r2SCAN (Freysoldt) predicts that Al12Ga36N48:O has a (+/−) depth of -0.595 eV and a correlation energy U of 1.26 eV.
the RPA on formation and cohesion (on PBEsol's orbitals) predicts that Ca2Pt2Cd (Immm) has a formation energy by the RPA of -0.80 eV per atom.
PBEsol gives TiNbSiGe (Pmmm) (+2% [001] uniaxial strain) a longest distance from Ge to its first shell of neighbours of 3.026 Å and a mean transverse strain of -0.753 %.
PBE predicts that Zr2BTe (P63/mmc) has a theoretical band gap of 0.00 eV.